Calculated properties

delafossite-type NbCuN$_{2}$, p-type transport by r2SCAN with spin–orbit coupling (remark: The undoped crystal's own electrons and holes change the coefficient by 10 μV/K or more up to 10¹⁸ per cm³ at 600 K and up to 10¹⁹ at 900 K, and the second set's often at heavier doping and lower temperature too. Those values hang on the gap, and on giving electrons and holes the same relaxation time. r2SCAN usually makes a gap too narrow. HSE06 gives these bands a gap of 1.12 eV) → highest power factor over relaxation time (300 K) 28 ×10¹⁰ W/(m K² s), highest power factor over relaxation time (600 K) 65 ×10¹⁰ W/(m K² s), highest power factor over relaxation time (900 K) 97 ×10¹⁰ W/(m K² s)
Pt$_{2}$Nb$_{5}$Ta (P$\bar{4}$m2, tetragonal) by DFT (r2SCAN) → bulk modulus 220 GPa
Ba2RhIr (R3m) by r2SCAN+rVV10 → electrons per atom (filled shells, Ba 5p) 6.0, band centre from the Fermi level (filled shells, Ba 5p) -13.72 eV, electrons per atom (filled shells, Rh 4d) 8.5, band centre from the Fermi level (filled shells, Rh 4d) -2.48 eV, electrons per atom (filled shells, Ir 5d) 8.3, band centre from the Fermi level (filled shells, Ir 5d) -2.40 eV
tetragonal AgInTe$_{2}$ (001) on top of monoclinic Al$_{2}$O$_{3}$ (100) by r2SCAN+rVV10 → work of separation 0.169 J/m², shortest distance across 3.25 Å, interface dipole -0.00307 eV
Sn$_{3}$Rh$_{4}$Nb$_{4}$Sb (P$\bar{4}$3m, cubic) by r2SCAN+rVV10 → density of states within about 0.4 eV of the Fermi level 0.864 states/eV per atom
Al$_{2}$In$_{3}$N$_{5}$ (Imm2, orthorhombic) by DFT (r2SCAN) → volume 13.3 Å³ per atom
In2Te2S (Imm2) by r2SCAN+rVV10 → volume 32.7 Å³ per atom
CuTaF8 (P21212) by r2SCAN+rVV10 → theoretical least direct gap 1.83 eV
Mo$_{2}$TiTa (Cmmm, orthorhombic) by HISS → density of states within about 0.2 eV of the Fermi level 0.834 states/eV per atom, mean Fermi velocity 4.439 10⁵ m/s
P63mc ZnS(10-10) [4H polytype] on R-3m KNdS2(0001) by r2SCAN+rVV10 → work of separation 0.16 J/m², shortest distance across 3.22 Å, interface dipole 0.91 eV
Bi$_{2}$Y$_{4}$PTe (P2/m, monoclinic) by r2SCAN+rVV10 → volume 28.3 Å³ per atom
HgV2O6 (Pbca) by DFT (r2SCAN) → bulk modulus 103 GPa
AlRhMg$_{2}$ (P4mm, tetragonal) by DFT (r2SCAN) → absorption of a small sphere in water (400 to 700 nm) 16 μm²/μm³, absorption of a small sphere in water (700 to 1350 nm) 4.7 μm²/μm³
Sn$_{2}$Mg$_{6}$Si (Immm, orthorhombic) by r2SCAN with spin–orbit coupling (remark: The undoped crystal's own electrons and holes change the coefficient by 10 μV/K or more up to 10¹⁸ per cm³ at 300 K, up to 10¹⁹ at 600 K and up to 10²⁰ at 900 K, and the second set's often at heavier doping and lower temperature too. Those values, of which some even have their sign reversed, hang on the gap, and on giving electrons and holes the same relaxation time. r2SCAN usually makes a gap too narrow. HSE06 gives these bands a gap of 0.26 eV) → undoped Seebeck coefficient with scattering by density of states (300 K) 76 μV/K, undoped Seebeck coefficient with scattering by density of states (600 K) 17 μV/K, undoped Seebeck coefficient with scattering by density of states (900 K) -16 μV/K
KTaAs2 (I-42d), +0.8% biaxial strain in the (001) plane by DFT (PBEsol) → lowest optical phonon at the zone centre (negative if imaginary) 16.18 cm⁻¹
a-Sb$_{0.55}$Te$_{0.26}$Ge$_{0.1}$Se$_{0.09}$ by r2SCAN+rVV10 (remark: a learned potential made the glass; its conductivities tend to be high) → Cahill-Pohl minimum thermal conductivity at 300 K 0.27 W/(m K), Cahill-Pohl minimum thermal conductivity at high temperature 0.28 W/(m K), longitudinal speed of sound 2.41 km/s, transverse speed of sound 1.33 km/s
Al$_{2}$Ir$_{3}$Mn (P4/mmm, tetragonal) by DFT (r2SCAN) → quadrupole coupling size (Al) 0.612 MHz, highest NQR line (Al) 0.184 MHz
VRhTe$_{4}$ (Cm, monoclinic) by r2SCAN+rVV10 → electrons per atom (filled shells, Te 5p) 4.2, band centre from the Fermi level (filled shells, Te 5p) -3.04 eV
spinel In$_{2}$MgO$_{4}$, (311) surface plane, top layer half a plane of In, then 3 O, from the bulk band edges by DFT (r2SCAN) → surface ionization energy 6.65 eV
Bi$_{3}$Sr$_{9}$N$_{2}$ (P$\bar{3}$m1, trigonal) by r2SCAN+rVV10 → reflectance (450 nm) 36 %, reflectance (550 nm) 28 %, reflectance (633 nm) 18 %, reflectance (650 nm) 17 %
BaMg2ZnSe4 (Cmcm) by r2SCAN+rVV10 → mean Bader basin volume (Ba) 26.3 Å³, mean Bader basin volume (Mg) 6.5 Å³, mean Bader basin volume (Zn) 12.9 Å³, mean Bader basin volume (Se) 35.1 Å³
Mn$_{2}$NiO$_{4}$ (Imma, orthorhombic) by r2SCAN+U → rms displacement at 298 K (Ni, a) 0.067 Å, rms displacement at 298 K (Ni, b) 0.067 Å, rms displacement at 298 K (Ni, c) 0.069 Å, rms displacement at 298 K (Mn, a) 0.065 Å, rms displacement at 298 K (Mn, b) 0.070 Å, rms displacement at 298 K (Mn, c) 0.065 Å
FeGeF$_{6}$ (P$\bar{1}$, triclinic) by r2SCAN+U → shear modulus 18.8 GPa, Young's modulus 47.1 GPa, Poisson ratio 0.25, density 4.12 g/cm³, hydrostatic bulk modulus 26.9 GPa, universal anisotropy index 8.3
DyAg2In (Fm-3m) by DFT (r2SCAN) → elastic constant (C11) 105 GPa, elastic constant (C12) 79.3 GPa, elastic constant (C44) 47.4 GPa